Bi2ScAlO6 (space group R3) by PBEsol → mean electronic dielectric constant ε∞ 6.271, mean coefficient of linear thermal expansion at T = 300 K 6.282 ppm/°C, average Grüneisen parameter at 300 K 0.832, isobaric heat capacity at 300 K 200.1 J/(mol K), third-law entropy at 298.15 K 219.5 J/(mol K), long-wavelength index of refraction (isotropic average) 2.504
ordered AgAlSe0.5S1.5 (space group C2) by PBEsol → mean electronic dielectric constant ε∞ 6.406, mean coefficient of linear thermal expansion at T = 300 K 4.221 ppm/°C, average Grüneisen parameter at 300 K 0.518, isobaric heat capacity at 300 K 89.16 J/(mol K), third-law entropy at 298.15 K 131.48 J/(mol K), long-wavelength index of refraction (isotropic average) 2.531
Cu2AgAl3O6 (space group C2/m) by PBEsol → mean electronic dielectric constant ε∞ 5.768, mean coefficient of linear thermal expansion at T = 300 K 6.932 ppm/°C, average Grüneisen parameter at 300 K 1.218, isobaric heat capacity at 300 K 217.4 J/(mol K), third-law entropy at 298.15 K 203.2 J/(mol K), long-wavelength index of refraction (isotropic average) 2.402
Rb4HCl3 (space group Pm-3m) by PBEsol → mean electronic dielectric constant ε∞ 2.500, mean coefficient of linear thermal expansion at T = 300 K 42.32 ppm/°C, average Grüneisen parameter at 300 K 1.719, isobaric heat capacity at 300 K 202.56 J/(mol K), third-law entropy at 298.15 K 361.92 J/(mol K), long-wavelength index of refraction (isotropic average) 1.581
LuGaB2O6 (space group R-3) by PBEsol → mean electronic dielectric constant ε∞ 3.624, mean coefficient of linear thermal expansion at T = 300 K 4.609 ppm/°C, average Grüneisen parameter at 300 K 0.879, isobaric heat capacity at 300 K 160.6 J/(mol K), third-law entropy at 298.15 K 154.7 J/(mol K), long-wavelength index of refraction (isotropic average) 1.904
CuAg2Al3O6 (space group C2/m) by PBEsol → mean electronic dielectric constant ε∞ 5.861, mean coefficient of linear thermal expansion at T = 300 K 7.168 ppm/°C, average Grüneisen parameter at 300 K 1.274, isobaric heat capacity at 300 K 220.2 J/(mol K), third-law entropy at 298.15 K 208.9 J/(mol K), long-wavelength index of refraction (isotropic average) 2.421
Ca3PbF8 (space group Pm-3m) by PBEsol → mean electronic dielectric constant ε∞ 2.601, mean coefficient of linear thermal expansion at T = 300 K 19.75 ppm/°C, average Grüneisen parameter at 300 K 1.907, isobaric heat capacity at 300 K 278.4 J/(mol K), third-law entropy at 298.15 K 317.8 J/(mol K), long-wavelength index of refraction (isotropic average) 1.613
MgBe3Se4 (space group P-43m) by LDA → mean electronic dielectric constant ε∞ 5.798, mean coefficient of linear thermal expansion at T = 300 K 6.611 ppm/°C, average Grüneisen parameter at 300 K 0.788, isobaric heat capacity at 300 K 166.88 J/(mol K), third-law entropy at 298.15 K 196.48 J/(mol K), long-wavelength index of refraction (isotropic average) 2.408